First-principles data

formula & functional & remark & calculated Tauc band gap [eV] & refractive index at 633 nm \\
\hline
amorphous SiO$_{2}$-GeO$_{2}$-Al$_{2}$O$_{3}$ (39.5 mol% GeO$_{2}$ and 16.3 mol% Al$_{2}$O$_{3}$, balance SiO$_{2}$) & r²SCAN with HSE06's shift & a learned potential made the glass & 5.20 & 1.536 \\